Computed values

Formula	Symmetry	Method	Result
AuIn2	Fm-3m	r2SCAN	1D u_rms(Au) at 298 K 0.113 angstrom; 1D u_rms(In) at 298 K 0.111 angstrom
half-Heusler LiMgBi	-	r²SCAN+rVV10	1D u_rms(Li) at 298 K 0.151 angstrom; 1D u_rms(Mg) at 298 K 0.121 angstrom; 1D u_rms(Bi) at 298 K 0.106 angstrom
Cd2GeSiAs4	I-4	r²SCAN+rVV10	1D u_rms(Cd) at 298 K 0.127 angstrom; 1D u_rms(Ge) at 298 K 0.095 angstrom; 1D u_rms(Si) at 298 K 0.093 angstrom; 1D u_rms(As) at 298 K 0.100 angstrom
Ba3MgSb2O9	P-3m1	r2SCAN	1D u_rms(Ba) at 298 K 0.071 angstrom; 1D u_rms(Mg) at 298 K 0.073 angstrom; 1D u_rms(Sb) at 298 K 0.051 angstrom; 1D u_rms(O) at 298 K 0.084 angstrom
Bi3InS6	Cmc2_1	r²SCAN+rVV10	1D u_rms(Bi) at 298 K 0.143 angstrom; 1D u_rms(In) at 298 K 0.119 angstrom; 1D u_rms(S) at 298 K 0.112 angstrom
Sn2GeSi	I-42d	r2SCAN	1D u_rms(Sn) at 298 K 0.097 angstrom; 1D u_rms(Ge) at 298 K 0.098 angstrom; 1D u_rms(Si) at 298 K 0.097 angstrom
KHCO3	P2_1/c	r²SCAN+rVV10	1D u_rms(K) at 298 K 0.138 angstrom; 1D u_rms(H) at 298 K 0.172 angstrom; 1D u_rms(C) at 298 K 0.126 angstrom; 1D u_rms(O) at 298 K 0.149 angstrom
SrMg2Au	Cmcm	r2SCAN	1D u_rms(Sr) at 298 K 0.116 angstrom; 1D u_rms(Mg) at 298 K 0.119 angstrom; 1D u_rms(Au) at 298 K 0.109 angstrom
TmCuSi	P6_3/mmc	r2SCAN	1D u_rms(Tm) at 298 K 0.078 angstrom; 1D u_rms(Cu) at 298 K 0.094 angstrom; 1D u_rms(Si) at 298 K 0.079 angstrom
TiAl2	Cmmm	r2SCAN	1D u_rms(Ti) at 298 K 0.064 angstrom; 1D u_rms(Al) at 298 K 0.072 angstrom
PdGeSeS2	C2/m	r²SCAN+rVV10	1D u_rms(Pd) at 298 K 0.107 angstrom; 1D u_rms(Ge) at 298 K 0.111 angstrom; 1D u_rms(Se) at 298 K 0.111 angstrom; 1D u_rms(S) at 298 K 0.118 angstrom
Sr2NiN2	I4/mmm	r2SCAN	1D u_rms(Sr) at 298 K 0.083 angstrom; 1D u_rms(Ni) at 298 K 0.082 angstrom; 1D u_rms(N) at 298 K 0.092 angstrom
ZrPdSi	Pnma	r2SCAN	1D u_rms(Zr) at 298 K 0.061 angstrom; 1D u_rms(Pd) at 298 K 0.066 angstrom; 1D u_rms(Si) at 298 K 0.067 angstrom